First-principles data

We ran r2SCAN on CGe5Si4 (Imm2) (+1% biaxial strain in the (001) plane) and found that its DOS near E_F (about ±0.2 eV) is 0.055 states/eV per atom, its E_strained − E_unstrained is 2.053 meV per atom and its mean in-plane stress σ_∥ (positive = tensile) is 1.761 GPa.

We ran r2SCAN on Fr2NbBr6 (Fm-3m) and found that its DOS near E_F (about ±0.2 eV) is 1.314 states/eV per atom.

We ran MS0 on InSc2Ti (P4/mmm) and found that its DOS near E_F (about ±0.2 eV) is 1.000 states/eV per atom and its average v_F is 3.063 10⁵ m/s.

We ran r²SCAN+SOC on PtTi4Zn (Cmmm) (on the lattice of Hf4PtZn) and found that its DOS near E_F (about ±0.2 eV) is 0.909 states/eV per atom.

When Co4Ni5 (I4/mmm) is calculated with PBEsol, the DOS near E_F (about ±0.2 eV) is 1.036 states/eV per atom, the spin polarization near E_F is -69.64 %, the modulus of rigidity (Hill average) is 121.2 GPa, the Hill-averaged Young's modulus is 310.7 GPa, the C11 is 440.4 GPa and the C12 is 86.48 GPa.

When NiRu3 (Pmm2) (+1.5% biaxial strain in the (001) plane, other dimensions held) is calculated with WC, the DOS near E_F (about ±0.2 eV) is 1.062 states/eV per atom and the average v_F is 3.432 10⁵ m/s.

We ran WC on BiEr2Te (R-3m) (on the lattice of Y2BiTe) and found that its DOS near E_F (about ±0.2 eV) is 9.012 states/eV per atom, its average v_F is 0.198 10⁵ m/s, its spin polarization near E_F is -98.59 % and its largest local magnetic moment (spin contribution) is 2.437 μB.

We ran LDA on Cu2MgPd3 (P-3m1) (+3% biaxial strain in the (10-10) plane) (remark: doubtful: the k-mesh, or the interpolation on it, may be too coarse) and found that its DOS near E_F (about ±0.2 eV) is 0.219 states/eV per atom.

When the Co4Hf5Zr(110) surface (P4/mmm) (4.4 Å film) is calculated with PBEsol, the DOS near E_F (about ±0.2 eV) is 0.925 states/eV per atom and the largest local magnetic moment (spin contribution) is 0.000 μB.

We ran WC on Ru2TaTi (Cmcm) (remark: doubtful: the average over energy may be far from the value at the Fermi level itself, and can even change the other way) and found that its DOS near E_F (about ±0.2 eV) is 1.042 states/eV per atom.

We ran r²SCAN+SOC on GeMo2 (I4/mmm) and found that its DOS near E_F (about ±0.2 eV) is 0.641 states/eV per atom and its average v_F is 4.696 10⁵ m/s.

We ran HSE06 on the (110) surface of SrCu3Ge2 (C2/m) (3.9 Å film) and found that its DOS near E_F (about ±0.2 eV) is 0.413 states/eV per atom.

When Au2RhSc (I-4m2) is calculated with r2SCAN, the DOS near E_F (about ±0.2 eV) is 0.401 states/eV per atom and the average v_F is 5.184 10⁵ m/s.

We ran HSE06 on Ge3MoNb2Si3 (C2) and found that its DOS near E_F (about ±0.2 eV) is 0.208 states/eV per atom.

When Cu2RhSc (P4/mmm) is calculated with r2SCAN, the DOS near E_F (about ±0.2 eV) is 0.183 states/eV per atom and the average v_F is 5.294 10⁵ m/s.

When the Co4FeNi(11-20) surface (P3m1) (7.4 Å film) is calculated with HSE12 (remark: doubtful: the cells may differ in a second way, such as a distortion that only some of them made, so their differences needn't come from the stated change), the DOS near E_F (about ±0.2 eV) is 0.134 states/eV per atom and the spin polarization near E_F is 75.51 %.

We ran rMS-RPBEl on As2Ga5N3 (R3m) (on the lattice of Ga5N3P2) and found that its DOS near E_F (about ±0.2 eV) is 0.069 states/eV per atom.

We ran HSE06 on SnGe (P63mc) (-1% uniaxial strain along [0001]) and found that its DOS near E_F (about ±0.2 eV) is 0.011 states/eV per atom.

We ran PBEsol on Mn2Sn2Yb (I4/mmm) (on the lattice of YbMn2Ge2) (remark: 4f moments left out) and found that its DOS near E_F (about ±0.2 eV) is 0.613 states/eV per atom, its spin polarization near E_F is -16.02 % and its largest local magnetic moment (spin contribution) is 1.978 μB.

When CaInMg (P4/nmm) (at 2 GPa) is calculated with HSE06, the DOS near E_F (about ±0.2 eV) is 0.411 states/eV per atom.

When Lu2PbI2 (R-3m) (-2.25% biaxial strain in the (0001) plane) is calculated with LDA, the DOS near E_F (about ±0.2 eV) is 0.230 states/eV per atom.

When Au3GaMn (P21/m) (spins ferromagnetic) is calculated with PBEsol, the DOS near E_F (about ±0.2 eV) is 0.309 states/eV per atom, the spin polarization near E_F is -3.98 % and the largest local magnetic moment (spin contribution) is 3.886 μB.

We ran LDA on HfRuY4 (P4/mmm) and found that its DOS near E_F (about ±0.2 eV) is 1.183 states/eV per atom.

We ran PBEsol on Heusler Fe2SnTi and found that its DOS near E_F (about ±0.2 eV) is 0.261 states/eV per atom and its average v_F is 1.556 10⁵ m/s.